Ca8Ga2Al [C2/m]
functional: r2SCAN+rVV10
remark: the magnetic order is undecided
net magnetic moment: 0.81 μB per formula unit

Mn4Hg2S5Se [P3m1]
functional: HSEsol
remark: another spin order may be lower
net moment: 20.00 μB/formula unit